Computed values

Calculations on Al₉Si₂O₁₉B (Cm, monoclinic) with DFT (r2SCAN) yield an O 2p orbital occupancy per atom of 5.2 and an occupied O 2p band center relative to the valence band maximum of -2.91 eV.
With DFT (r2SCAN), we obtain for Mg6InSn2 (Immm) an In 5s orbital occupancy per atom of 1.6, a barycentre of the filled part of the In 5s band referenced to the Fermi energy of -5.62 eV, an In 5p orbital occupancy per atom of 3.2, a barycentre of the filled part of the In 5p band referenced to the Fermi energy of -2.88 eV, a Sn 5s orbital occupancy per atom of 1.8 and a barycentre of the filled part of the Sn 5s band referenced to the Fermi energy of -7.38 eV.